Computed values

Formula; Symmetry; Functional; Magnetic moment per formula unit [μB]
hexagonal KUS3; No. 194; r²SCAN; 0.00